Hg3Pb4S3Se4 (R3m) | SevenNet-0 (machine-learned potential) | unit cell volume (hexagonal axes, 42 atoms) 1151 Å³
AgReO4 (C2/m, no. 12) | r2SCAN meta-GGA | unit cell volume (24 atoms) 374.4 Å³ | volume per atom 15.60 Å³